Calculated properties

formula & space group & system & functional & highest long-lived on-site d-electron moment in the paramagnetic (PM) phase [μ_B] & maximum equal-time d-shell moment [μ_B] \\
\hline
NiWO4 & C2/m & Sb substituting for Ni (site 2 of 2), 1 in 4 & PBEsol+DMFT & 1.889 & 1.928 \\